Computed values

Crystal & Space group & Method & Result \\
\hline
Cd$_{3}$SSe$_{2}$ & #156 & AM05 & unit-cell volume 164.0 Å³; number of atoms in the cell 6 \\
rutile TiO$_{2}$ & - & SevenNet-l3i5 (machine-learned potential) & unit-cell volume 64.21 Å³; number of formula units Z 2 \\
NiNb2S4Te2 & C2/m & rVV10 & unit-cell volume 395.6 Å³; number of formula units Z 2 \\
Hf5TiMo2C4N4 & C2 & PBEsol & unit-cell volume (32 atoms) 357.3 Å³ \\
Ga4AlBN2As4 & Cm & r2SCAN+D3(BJ)-ATM & unit-cell volume 410.2 Å³; number of atoms in the cell 24; volume per atom 17.09 Å³ \\
Co$_{7}$Al$_{22}$O$_{40}$ & #5 & r2SCAN & unit-cell volume (138 atoms) 1310 Å³ \\
CaAgBi$_{2}$ & #129 & HSE12 & unit-cell volume 217.7 Å³; number of atoms in the cell 8 \\
alpha-GeTe & - & LDA & unit-cell volume (hexagonal axes) 152.2 Å³; number of atoms in the cell 6 \\
Be$_{2}$CdZnTe$_{2}$Se$_{2}$ & #25 & r2SCAN & unit-cell volume 192.2 Å³; number of formula units Z 1 \\
Cd3(SH)S2Cl & C2/c & r2SCAN+rVV10 & unit-cell volume 1507 Å³; number of atoms in the cell 64 \\
L21 YAg$_{2}$In & - & r2SCAN & unit-cell volume 335.8 Å³; number of formula units Z 4 \\
CsBaUCl$_{6}$ & #163 & r2SCAN+U & unit-cell volume (Z = 2) 745.7 Å³; volume per atom 41.43 Å³ \\